DFT results

According to r2SCAN, monoclinic Ca₃NiAu (C2/m) has a unscreened plasma energy of free electrons of 2.77 eV, a least unscreened plasma energy over polarisations of 2.64 eV, a lowest plasmon of 10.42 eV, a plasmonic quality −ε1/ε2 at 633 nm of 0.76, a sunlight absorbed by an opaque piece of 37 % and a daylight through a 10 nm film of 43 %.